First-principles data

| Formula | Symmetry | System | Functional | Result |
|---|---|---|---|---|
| Pt2PdNi4 | R3m, no. 160 | - | r²SCAN+rVV10 | density of states within about 0.4 eV of the Fermi level 0.838 states/eV per atom; spin polarisation near the Fermi level -58.46 %; largest spin moment on one atom 1.085 μB |
| Mg4In2Sn3 | P-1, no. 2 | 119Sn Mössbauer spectrum | r2SCAN | mean isomer shift against CaSnO3 or SnO2 2.53 mm/s |
| Ca2NiMnO6 | P312 | at 600 K | r²SCAN+U | lattice thermal conductivity (a) 3.3 W/(m K); lattice thermal conductivity (b) 3.3 W/(m K); lattice thermal conductivity (c) 17 W/(m K) |
| La4Rh3Ga | Pmm2, no. 25 | - | r2SCAN | resistivity times mean free path along worst axis 34.5 ×10⁻¹⁶ Ω m² |